First-principles data

Compound	Symmetry	System	Functional	Limited density-of-states mass md for electrons with the HSE06 hybrid functional [m_0]
Ca2ThAs2Br2	#166	carriers: electrons	derived from a calculation of masses (PBEsol's bands fitted to HSE06's, without spin-orbit coupling)	1.64
LiBeSb	#186	-	derived from a calculation of masses (PBEsol's bands fitted to HSE06's, with spin-orbit coupling)	1.38
InCl	#63	-	derived from a calculation of masses (PBEsol's bands fitted to HSE06's, without spin-orbit coupling)	0.47